Formula & Symmetry & Method & Result \\
\hline
FePd5Pt6 & Cmmm & r²SCAN & plasma energy 5.55 eV; root mean square (RMS) electron velocity on the Fermi surface 4.32 ×10⁵ m/s; product of resistivity and mean free path 8.40 ×10⁻¹⁶ Ω m²; lowest plasma frequency ωp 5.07 eV; ωp,max 5.94 eV; best-axis ρλ 7.35 ×10⁻¹⁶ Ω m² \\
TaFeIr2 & P4/mmm & r²SCAN & plasma energy 4.21 eV; root mean square (RMS) electron velocity on the Fermi surface 5.13 ×10⁵ m/s; product of resistivity and mean free path 15.0 ×10⁻¹⁶ Ω m²; lowest plasma frequency ωp 3.60 eV; ωp,max 5.23 eV; best-axis ρλ 9.43 ×10⁻¹⁶ Ω m² \\
Ni3PdN & Cmmm & r²SCAN & plasma energy 2.66 eV; root mean square (RMS) electron velocity on the Fermi surface 1.73 ×10⁵ m/s; product of resistivity and mean free path 13.6 ×10⁻¹⁶ Ω m²; lowest plasma frequency ωp 2.36 eV; ωp,max 3.11 eV; best-axis ρλ 10.5 ×10⁻¹⁶ Ω m² \\
WRh2Zn2 & Cmmm & r²SCAN & plasma energy 5.64 eV; root mean square (RMS) electron velocity on the Fermi surface 6.44 ×10⁵ m/s; product of resistivity and mean free path 10.4 ×10⁻¹⁶ Ω m²; lowest plasma frequency ωp 5.12 eV; ωp,max 6.05 eV; best-axis ρλ 8.93 ×10⁻¹⁶ Ω m² \\
CaRu2GeC & Cmcm & r²SCAN & plasma energy 3.61 eV; root mean square (RMS) electron velocity on the Fermi surface 3.35 ×10⁵ m/s; product of resistivity and mean free path 13.4 ×10⁻¹⁶ Ω m²; lowest plasma frequency ωp 2.83 eV; ωp,max 3.96 eV; best-axis ρλ 11.1 ×10⁻¹⁶ Ω m² \\
MgAuZn4 & Cmcm & r²SCAN & plasma energy 6.97 eV; root mean square (RMS) electron velocity on the Fermi surface 10.0 ×10⁵ m/s; product of resistivity and mean free path 10.8 ×10⁻¹⁶ Ω m²; lowest plasma frequency ωp 6.50 eV; ωp,max 7.72 eV; best-axis ρλ 8.86 ×10⁻¹⁶ Ω m² \\
SrCu2Si & R-3m & r²SCAN & plasma energy 5.10 eV; root mean square (RMS) electron velocity on the Fermi surface 8.18 ×10⁵ m/s; product of resistivity and mean free path 16.2 ×10⁻¹⁶ Ω m²; lowest plasma frequency ωp 3.33 eV; ωp,max 5.78 eV; best-axis ρλ 13.2 ×10⁻¹⁶ Ω m² \\
YCu2Se3 & C2/m & r²SCAN & plasma energy 1.99 eV; root mean square (RMS) electron velocity on the Fermi surface 2.38 ×10⁵ m/s; product of resistivity and mean free path 31.1 ×10⁻¹⁶ Ω m²; lowest plasma frequency ωp 1.31 eV; ωp,max 2.77 eV; best-axis ρλ 16.3 ×10⁻¹⁶ Ω m² \\
Cu3NiSe4 & I-42m & r²SCAN & plasma energy 2.88 eV; root mean square (RMS) electron velocity on the Fermi surface 3.00 ×10⁵ m/s; product of resistivity and mean free path 19.1 ×10⁻¹⁶ Ω m²; lowest plasma frequency ωp 2.54 eV; ωp,max 3.03 eV; best-axis ρλ 17.3 ×10⁻¹⁶ Ω m² \\
GdNiGe3 & Cmmm & r²SCAN & plasma energy 3.77 eV; root mean square (RMS) electron velocity on the Fermi surface 6.37 ×10⁵ m/s; product of resistivity and mean free path 24.0 ×10⁻¹⁶ Ω m²; lowest plasma frequency ωp 2.21 eV; ωp,max 4.34 eV; best-axis ρλ 18.3 ×10⁻¹⁶ Ω m² \\
Ir3Te4Se2 & C2/m & r²SCAN & plasma energy 1.80 eV; root mean square (RMS) electron velocity on the Fermi surface 4.02 ×10⁵ m/s; product of resistivity and mean free path 64.5 ×10⁻¹⁶ Ω m²; lowest plasma frequency ωp 1.04 eV; ωp,max 2.33 eV; best-axis ρλ 39.2 ×10⁻¹⁶ Ω m² \\
ErCoSi & Pnma & r²SCAN & plasma energy 2.29 eV; root mean square (RMS) electron velocity on the Fermi surface 2.23 ×10⁵ m/s; product of resistivity and mean free path 22.4 ×10⁻¹⁶ Ω m²; lowest plasma frequency ωp 1.79 eV; ωp,max 2.79 eV; best-axis ρλ 15.4 ×10⁻¹⁶ Ω m² \\
Cu2PdGe & Fmmm & r²SCAN & plasma energy 6.26 eV; root mean square (RMS) electron velocity on the Fermi surface 7.83 ×10⁵ m/s; product of resistivity and mean free path 10.1 ×10⁻¹⁶ Ω m²; lowest plasma frequency ωp 5.35 eV; ωp,max 6.90 eV; best-axis ρλ 8.75 ×10⁻¹⁶ Ω m² \\
Ba2CaFeO6 & Fm-3m & r2SCAN+U & plasma energy 1.65 eV; root mean square (RMS) electron velocity on the Fermi surface 1.80 ×10⁵ m/s; product of resistivity and mean free path 34.4 ×10⁻¹⁶ Ω m²; spin polarization of the current -100 % \\
Fe2CoIr3 & Cmmm & r²SCAN & plasma energy 2.03 eV; root mean square (RMS) electron velocity on the Fermi surface 2.20 ×10⁵ m/s; product of resistivity and mean free path 34.1 ×10⁻¹⁶ Ω m²; lowest plasma frequency ωp 1.85 eV; ωp,max 2.12 eV; best-axis ρλ 29.7 ×10⁻¹⁶ Ω m² \\
Zr3TaTe8 & R-3m & r2SCAN+rVV10 & plasma energy 2.58 eV; root mean square (RMS) electron velocity on the Fermi surface 4.41 ×10⁵ m/s; product of resistivity and mean free path 35.1 ×10⁻¹⁶ Ω m²; lowest plasma frequency ωp 0.96 eV; ωp,max 3.09 eV; best-axis ρλ 24.9 ×10⁻¹⁶ Ω m² \\
Hf3FeGa3Ge2 & P-62m & r²SCAN & plasma energy 2.71 eV; root mean square (RMS) electron velocity on the Fermi surface 3.08 ×10⁵ m/s; product of resistivity and mean free path 24.8 ×10⁻¹⁶ Ω m²; lowest plasma frequency ωp 2.45 eV; ωp,max 2.82 eV; best-axis ρλ 23.6 ×10⁻¹⁶ Ω m² \\
CaBi5 & Cmmm & r2SCAN+rVV10 & plasma energy 5.16 eV; root mean square (RMS) electron velocity on the Fermi surface 8.16 ×10⁵ m/s; product of resistivity and mean free path 16.5 ×10⁻¹⁶ Ω m²; lowest plasma frequency ωp 4.47 eV; ωp,max 5.75 eV; best-axis ρλ 14.5 ×10⁻¹⁶ Ω m² \\
Heusler Pd2MnSb & Fm-3m & r²SCAN & plasma energy 5.27 eV; root mean square (RMS) electron velocity on the Fermi surface 7.27 ×10⁵ m/s; product of resistivity and mean free path 13.9 ×10⁻¹⁶ Ω m²; spin polarization of the current 45 % \\
LaRh2Al2 & I4/mmm & r²SCAN & plasma energy 3.58 eV; root mean square (RMS) electron velocity on the Fermi surface 4.52 ×10⁵ m/s; product of resistivity and mean free path 18.4 ×10⁻¹⁶ Ω m²; lowest plasma frequency ωp 1.68 eV; ωp,max 4.22 eV; best-axis ρλ 13.3 ×10⁻¹⁶ Ω m² \\
Ag5F6 & C2/m & r²SCAN & plasma energy 1.72 eV; root mean square (RMS) electron velocity on the Fermi surface 2.40 ×10⁵ m/s; product of resistivity and mean free path 41.3 ×10⁻¹⁶ Ω m²; lowest plasma frequency ωp 0.25 eV; ωp,max 2.56 eV; best-axis ρλ 18.8 ×10⁻¹⁶ Ω m² \\
RhPtCuGa & F-43m & r²SCAN & plasma energy 5.36 eV; root mean square (RMS) electron velocity on the Fermi surface 6.48 ×10⁵ m/s; product of resistivity and mean free path 13.6 ×10⁻¹⁶ Ω m² \\
Mn4AuZnN2 & Amm2 & r²SCAN & plasma energy 2.86 eV; root mean square (RMS) electron velocity on the Fermi surface 4.05 ×10⁵ m/s; product of resistivity and mean free path 26.7 ×10⁻¹⁶ Ω m²; lowest plasma frequency ωp 1.35 eV; ωp,max 3.98 eV; best-axis ρλ 13.9 ×10⁻¹⁶ Ω m² \\
VGeSb & P4/nmm & r²SCAN & plasma energy 1.69 eV; root mean square (RMS) electron velocity on the Fermi surface 2.75 ×10⁵ m/s; product of resistivity and mean free path 54.4 ×10⁻¹⁶ Ω m²; lowest plasma frequency ωp 1.52 eV; ωp,max 1.77 eV; best-axis ρλ 47.2 ×10⁻¹⁶ Ω m² \\
Pd6SiSb2 & P-62m & r²SCAN & plasma energy 4.13 eV; root mean square (RMS) electron velocity on the Fermi surface 4.74 ×10⁵ m/s; product of resistivity and mean free path 16.9 ×10⁻¹⁶ Ω m²; lowest plasma frequency ωp 3.77 eV; ωp,max 4.29 eV; best-axis ρλ 15.2 ×10⁻¹⁶ Ω m² \\
CaZn4 & Cmcm & r²SCAN & plasma energy 5.54 eV; root mean square (RMS) electron velocity on the Fermi surface 6.73 ×10⁵ m/s; product of resistivity and mean free path 11.9 ×10⁻¹⁶ Ω m²; lowest plasma frequency ωp 5.26 eV; ωp,max 5.77 eV; best-axis ρλ 10.9 ×10⁻¹⁶ Ω m² \\
Ag4ZnIn & P4/mmm & r²SCAN & plasma energy 8.39 eV; root mean square (RMS) electron velocity on the Fermi surface 13.8 ×10⁵ m/s; product of resistivity and mean free path 9.89 ×10⁻¹⁶ Ω m²; lowest plasma frequency ωp 8.07 eV; ωp,max 8.54 eV; best-axis ρλ 9.39 ×10⁻¹⁶ Ω m² \\
TmAl & Pbcm & r²SCAN & plasma energy 2.46 eV; root mean square (RMS) electron velocity on the Fermi surface 2.88 ×10⁵ m/s; product of resistivity and mean free path 25.8 ×10⁻¹⁶ Ω m²; lowest plasma frequency ωp 1.88 eV; ωp,max 3.10 eV; best-axis ρλ 17.0 ×10⁻¹⁶ Ω m² \\
HfRhZn11 & C2/m & r²SCAN & plasma energy 4.31 eV; root mean square (RMS) electron velocity on the Fermi surface 5.65 ×10⁵ m/s; product of resistivity and mean free path 16.2 ×10⁻¹⁶ Ω m²; lowest plasma frequency ωp 4.01 eV; ωp,max 4.71 eV; best-axis ρλ 14.7 ×10⁻¹⁶ Ω m² \\
Ta3Rh5 & Cmmm & r²SCAN & plasma energy 4.12 eV; root mean square (RMS) electron velocity on the Fermi surface 3.89 ×10⁵ m/s; product of resistivity and mean free path 12.3 ×10⁻¹⁶ Ω m²; lowest plasma frequency ωp 3.48 eV; ωp,max 4.49 eV; best-axis ρλ 10.3 ×10⁻¹⁶ Ω m² \\
La5Co4 & C2/m & r²SCAN & plasma energy 1.42 eV; root mean square (RMS) electron velocity on the Fermi surface 1.67 ×10⁵ m/s; product of resistivity and mean free path 44.4 ×10⁻¹⁶ Ω m²; lowest plasma frequency ωp 1.27 eV; ωp,max 1.55 eV; best-axis ρλ 38.2 ×10⁻¹⁶ Ω m² \\
Y3Pd4Zn4 & Immm & r²SCAN & plasma energy 3.86 eV; root mean square (RMS) electron velocity on the Fermi surface 5.02 ×10⁵ m/s; product of resistivity and mean free path 17.4 ×10⁻¹⁶ Ω m²; lowest plasma frequency ωp 3.22 eV; ωp,max 4.78 eV; best-axis ρλ 11.8 ×10⁻¹⁶ Ω m² \\